Simulation summary

Al3As2InSb2 [R3m] by DFT-HSE06 → cell volume V (hexagonal axes) 659.2 Å³, number of atoms in the cell 24